Calculated properties

Fe3NBr4 (P1); r2SCAN+U+rVV10; conventional cell volume 365.8 Å³; number of formula units Z 2